r²SCAN run on glassy (Ta₂O₅)₀.₇₆(Lu₂O₃)₀.₁₃(Sc₂O₃)₀.₁₁ (remark: a learned potential made the glass) finished: ε(0) = 16.808
r²SCAN run on glassy (HfO₂)₀.₈₀₂(Y₂O₃)₀.₁₃₂(Lu₂O₃)₀.₀₆₆ (remark: a learned potential made the glass) finished: ε(0) = 18.219
r²SCAN run on glassy Si₂₈B₂₀C₄₂N₁₀ (at.%, ρ = 2.914 g/cm³) (remark: a learned potential made the glass) finished: ε(0) = 13.3
r²SCAN run on amorphous Al80Zr20 oxynitride with 16% N (remark: a learned potential made the glass) finished: ε(0) = 11.735
r²SCAN run on glassy (ZrO₂)₀.₇₃₄(Al₂O₃)₀.₂₆₆ (remark: a learned potential made the glass) finished: ε(0) = 18.490
r²SCAN run on glassy (SnO₂)₀.₄₆(ZnO)₀.₂₈(WO₃)₀.₁₇(SiO₂)₀.₀₉ (remark: a learned potential made the glass) finished: ε(0) = 12.219
r²SCAN run on glassy (HfO₂)₀.₉₀₃(MgO)₀.₀₇₂(Nb₂O₅)₀.₀₂₆ (remark: a learned potential made the glass) finished: ε(0) = 19.0
r²SCAN run on amorphous Ge10Se57S33 (remark: a learned potential made the glass) finished: ε(0) = 6.614
r²SCAN run on amorphous Hf50Al24La17Sr9 oxynitride with 20% N (remark: a learned potential made the glass) finished: ε(0) = 18.355
r²SCAN run on amorphous In56Zn20Mg19Ga5 oxide (remark: a learned potential made the glass) finished: ε(0) = 13.5
r²SCAN run on glassy Si₀.₆₇Al₀.₂₈Sr₀.₀₅O₀.₆₂₂N₀.₇₉₂ (remark: a learned potential made the glass) finished: ε(0) = 8.303